r2SCAN run on Nd2Ni2GeSi (P-6m2) finished: density of states within about 0.2 eV of the Fermi level = 0.986 states/eV per atom, spin polarisation near the Fermi level = -14.88 %, largest spin moment on one atom = 3.132 μB
HSE12 run on Ti3N2 (R-3c), on the lattice of Zr3N2 finished: density of states within about 0.2 eV of the Fermi level = 0.345 states/eV per atom
mTASK run on Cd3Se2SnTe2 (No. 160) finished: density of states within about 0.2 eV of the Fermi level = 0.111 states/eV per atom
HSE06 run on Ge3Mg4Sr (No. 123) finished: density of states within about 0.2 eV of the Fermi level = 0.095 states/eV per atom, shear modulus (Hill average) = 41.26 GPa, Young's modulus (Hill average) = 98.02 GPa, elastic constant C11 = 113.4 GPa, elastic constant C12 = 16.75 GPa, elastic constant C13 = 25.27 GPa